First-principles data

Q: What does DFT (r2SCAN) give for a (001)-oriented surface of Ca2Ga4La in Immm (remark: on (001), N next to Ca, H to Ga)?
A: The dissociative chemisorption energy of NH3 with fragments on neighbouring sites at the r²SCAN level is -0.97 eV.